Compound  Space group  Case  Functional  Remark  Result
BeCdTe<sub>2</sub>  I-42d  beryllium self-interstitial (Be<sub>i</sub>), under the most favorable growth conditions for the defect  r²SCAN+rVV10 with HSE06 band edges  further charges may be stable  formation energy in the -4 charge state with the Fermi level at the valence band maximum 13.79 eV
GaInAg<sub>2</sub>S<sub>4</sub>  I-4  magnesium-for-gallium substitution (MgGa), under the most favorable growth conditions for the defect  r²SCAN with HSE06 band edges  -  formation energy in the 0 charge state with the Fermi level at the valence band maximum 1.23 eV; formation energy in the -1 charge state with the Fermi level at the valence band maximum 1.33 eV
GaAlSb2  R3m  O on Sb's site, site 3a at 0 0 0.12, in the growth that favours it most  r²SCAN+rVV10 with HSE06 band edges  further charges may be stable  formation energy in the +1 charge state with the Fermi level at the valence band maximum 2.80 eV; formation energy in the 0 charge state with the Fermi level at the valence band maximum 3.36 eV; formation energy in the -1 charge state with the Fermi level at the valence band maximum 3.77 eV; formation energy in the -2 charge state with the Fermi level at the valence band maximum 5.29 eV; formation energy in the -3 charge state with the Fermi level at the valence band maximum 6.68 eV
ZnTiB<sub>2</sub>O<sub>6</sub>  P2<sub>1</sub>/c  cobalt-for-zinc substitution (CoZn), under the most favorable growth conditions for the defect  r²SCAN with HSE06 band edges  further charges may be stable; Its formation energy is below zero at every Fermi level, so either the crystal takes up this defect in bulk, or a competing phase that would limit it isn't listed  formation energy in the +2 charge state with the Fermi level at the valence band maximum -2.90 eV; formation energy in the +1 charge state with the Fermi level at the valence band maximum -1.97 eV
orthorhombic FeS<sub>2</sub>  -  arsenic-for-sulfur substitution (AsS), under the most favorable growth conditions for the defect  r²SCAN with HSE06 band edges  further charges may be stable  formation energy in the 0 charge state with the Fermi level at the valence band maximum 1.58 eV; formation energy in the -1 charge state with the Fermi level at the valence band maximum 1.61 eV
rock-salt LaP  Fm-3m  lanthanum self-interstitial (La<sub>i</sub>), under the most favorable growth conditions for the defect  r²SCAN+rVV10 with HSE06 band edges  further charges may be stable  formation energy in the +3 charge state with the Fermi level at the valence band maximum 1.14 eV; formation energy in the +2 charge state with the Fermi level at the valence band maximum 1.25 eV; formation energy in the +1 charge state with the Fermi level at the valence band maximum 1.38 eV; formation energy in the 0 charge state with the Fermi level at the valence band maximum 1.50 eV
YLaTe<sub>3</sub>  Cmcm  tellurium self-interstitial (Te<sub>i</sub>), under the most favorable growth conditions for the defect  r²SCAN+rVV10 with HSE06 band edges  further charges may be stable  formation energy in the 0 charge state with the Fermi level at the valence band maximum 2.04 eV; formation energy in the -2 charge state with the Fermi level at the valence band maximum 3.38 eV
AlIn<sub>3</sub>P<sub>4</sub>  P-43m  indium self-interstitial (In<sub>i</sub>), under the most favorable growth conditions for the defect  r²SCAN with HSE06 band edges  further charges may be stable  formation energy in the -1 charge state with the Fermi level at the valence band maximum 6.21 eV; formation energy in the -2 charge state with the Fermi level at the valence band maximum 8.54 eV; formation energy in the -3 charge state with the Fermi level at the valence band maximum 11.05 eV
Sc<sub>3</sub>YO<sub>6</sub>  P2<sub>1</sub>/m  yttrium vacancy (VY), under the most favorable growth conditions for the defect  r²SCAN with HSE06 band edges  further charges may be stable  formation energy in the +1 charge state with the Fermi level at the valence band maximum 4.21 eV; formation energy in the 0 charge state with the Fermi level at the valence band maximum 4.88 eV; formation energy in the -1 charge state with the Fermi level at the valence band maximum 5.47 eV; formation energy in the -2 charge state with the Fermi level at the valence band maximum 6.14 eV; formation energy in the -3 charge state with the Fermi level at the valence band maximum 7.45 eV
Al<sub>3</sub>InSb<sub>4</sub>  P-43m  antimony-on-aluminum antisite (SbAl), under the most favorable growth conditions for the defect  r²SCAN+rVV10 with HSE06 band edges  -  formation energy in the +2 charge state with the Fermi level at the valence band maximum 0.36 eV; formation energy in the +1 charge state with the Fermi level at the valence band maximum 0.77 eV; formation energy in the 0 charge state with the Fermi level at the valence band maximum 1.57 eV; formation energy in the -1 charge state with the Fermi level at the valence band maximum 3.13 eV; formation energy in the -2 charge state with the Fermi level at the valence band maximum 4.80 eV
VZnAgO<sub>4</sub>  I-4  zinc vacancy (Vac<sub>Zn</sub>), assuming phase equilibrium with the bulk decomposition products  r²SCAN with HSE06 band edges  further charges may be stable  formation energy in the -1 charge state with the Fermi level at the valence band maximum 3.77 eV; formation energy in the -2 charge state with the Fermi level at the valence band maximum 5.81 eV
MgB<sub>7</sub>  Imma  silicon-for-boron substitution (SiB), 8h position, fractional coordinates 0, 0.14, 0.38, optimal growth conditions for forming this defect  r²SCAN with HSE06 band edges  further charges may be stable  formation energy in the +1 charge state with the Fermi level at the valence band maximum 0.56 eV; formation energy in the 0 charge state with the Fermi level at the valence band maximum 2.71 eV
ZnMg<sub>3</sub>Se<sub>4</sub>  P-43m  magnesium-on-zinc antisite (MgZn), under the most favorable growth conditions for the defect  r²SCAN+rVV10 with HSE06 band edges  -  formation energy in the 0 charge state with the Fermi level at the valence band maximum -0.08 eV
Hf<sub>2</sub>N<sub>2</sub>S  Immm  nitrogen self-interstitial (N<sub>i</sub>), under the most favorable growth conditions for the defect  r²SCAN with HSE06 band edges  -  formation energy in the +3 charge state with the Fermi level at the valence band maximum 2.14 eV; formation energy in the +2 charge state with the Fermi level at the valence band maximum 2.66 eV; formation energy in the 0 charge state with the Fermi level at the valence band maximum 3.57 eV; formation energy in the -1 charge state with the Fermi level at the valence band maximum 4.60 eV; formation energy in the -3 charge state with the Fermi level at the valence band maximum 10.37 eV
CuPt-ordered AlGaAs<sub>2</sub>  -  europium-for-gallium substitution (EuGa), under the most favorable growth conditions for the defect  r²SCAN with HSE06 band edges  further charges may be stable  formation energy in the +2 charge state with the Fermi level at the valence band maximum 3.11 eV; formation energy in the 0 charge state with the Fermi level at the valence band maximum 2.52 eV; formation energy in the -1 charge state with the Fermi level at the valence band maximum 3.52 eV
NaCl-type MgSe  -  magnesium vacancy (VMg), under the most favorable growth conditions for the defect  r²SCAN with HSE06 band edges  -  formation energy in the +2 charge state with the Fermi level at the valence band maximum 1.18 eV; formation energy in the 0 charge state with the Fermi level at the valence band maximum 2.25 eV; formation energy in the -1 charge state with the Fermi level at the valence band maximum 2.29 eV; formation energy in the -2 charge state with the Fermi level at the valence band maximum 3.11 eV
Y<sub>2</sub>O<sub>2</sub>Te  I4/mmm  cobalt-for-yttrium substitution (CoY), under the most favorable growth conditions for the defect  r²SCAN with HSE06 band edges  -  formation energy in the -1 charge state with the Fermi level at the valence band maximum 2.61 eV; formation energy in the -2 charge state with the Fermi level at the valence band maximum 4.28 eV
Sr5SeS4  C2/m  interstitial S, in the growth that favours it most  r²SCAN+rVV10 with HSE06 band edges  -  formation energy in the +2 charge state with the Fermi level at the valence band maximum 1.20 eV; formation energy in the +1 charge state with the Fermi level at the valence band maximum 1.43 eV; formation energy in the 0 charge state with the Fermi level at the valence band maximum 1.71 eV; formation energy in the -2 charge state with the Fermi level at the valence band maximum 7.74 eV
SrZnAsF  P4/nmm  As on F's site, in the growth that favours it most  r²SCAN with HSE06 band edges  -  formation energy in the +2 charge state with the Fermi level at the valence band maximum 2.76 eV; formation energy in the +1 charge state with the Fermi level at the valence band maximum 3.27 eV; formation energy in the 0 charge state with the Fermi level at the valence band maximum 3.85 eV; formation energy in the -1 charge state with the Fermi level at the valence band maximum 5.16 eV
AlN  P4<sub>2</sub>/mnm  nitrogen-on-aluminum antisite (NAl), under the most favorable growth conditions for the defect  r²SCAN with HSE06 band edges  -  formation energy in the +2 charge state with the Fermi level at the valence band maximum 5.86 eV; formation energy in the +1 charge state with the Fermi level at the valence band maximum 6.89 eV; formation energy in the 0 charge state with the Fermi level at the valence band maximum 9.22 eV; formation energy in the -1 charge state with the Fermi level at the valence band maximum 11.76 eV; formation energy in the -2 charge state with the Fermi level at the valence band maximum 14.87 eV; formation energy in the -3 charge state with the Fermi level at the valence band maximum 19.01 eV
V<sub>4</sub>Bi<sub>6</sub>CaO<sub>20</sub>  P-1  promethium-for-calcium substitution (Pm<sub>Ca</sub>), under the most favorable growth conditions for the defect  r²SCAN with HSE06 band edges  further charges may be stable  formation energy in the +1 charge state with the Fermi level at the valence band maximum -2.57 eV
Ba<sub>2</sub>BO<sub>3</sub>Br  P-3m1  oxygen self-interstitial (O<sub>i</sub>), under the most favorable growth conditions for the defect  r²SCAN with HSE06 band edges  further charges may be stable  formation energy in the 0 charge state with the Fermi level at the valence band maximum 2.09 eV; formation energy in the -1 charge state with the Fermi level at the valence band maximum 4.00 eV; formation energy in the -2 charge state with the Fermi level at the valence band maximum 6.24 eV
Bi<sub>6</sub>HfO<sub>16</sub>P<sub>2</sub>  C2  fluorine-for-oxygen substitution (FO), 2b (0 0.76 0.5), allowed μ<sub>i</sub> giving the lowest defect E<sub>form</sub>  r²SCAN with HSE06 band edges  -  formation energy in the +1 charge state with the Fermi level at the valence band maximum -2.17 eV; formation energy in the 0 charge state with the Fermi level at the valence band maximum 1.67 eV; formation energy in the -1 charge state with the Fermi level at the valence band maximum 5.52 eV
Ag2BeGeS4  I-4  Ge on Be's site, in the growth that favours it most  r²SCAN with HSE06 band edges  further charges may be stable  formation energy in the +2 charge state with the Fermi level at the valence band maximum -1.26 eV; formation energy in the +1 charge state with the Fermi level at the valence band maximum 0.06 eV; formation energy in the 0 charge state with the Fermi level at the valence band maximum 1.22 eV; formation energy in the -1 charge state with the Fermi level at the valence band maximum 3.84 eV; formation energy in the -2 charge state with the Fermi level at the valence band maximum 6.38 eV